Q: What does HSE06 give for the (001) surface plane of VB$_{3}$ (C2/m) (t$_{film}$ = 11.0 Å)?
A: The average DOS within approximately ±0.2 eV of the Fermi level is 0.372 states/eV per atom.

Task: estimate the r2SCAN+rVV10 result for PbSi$_{4}$C$_{3}$Ge$_{2}$ (Imm2).
Answer: average DOS within approximately ±0.2 eV of the Fermi level 0.134 states/eV per atom

Task: estimate the WC result for YSc$_{2}$GaO (P4/mmm).
Answer: average DOS within approximately ±0.2 eV of the Fermi level 0.679 states/eV per atom

Task: estimate the PBEsol result for Ba$_{5}$LiZn$_{4}$ (P4/mmm).
Answer: average DOS within approximately ±0.2 eV of the Fermi level 0.903 states/eV per atom, shear modulus (VRH average) 13.64 GPa, polycrystalline Young's modulus (Hill) 33.28 GPa, elastic stiffness constant C$_{11}$ 36.93 GPa, elastic stiffness constant C$_{12}$ 12.73 GPa and elastic stiffness constant C$_{13}$ 13.23 GPa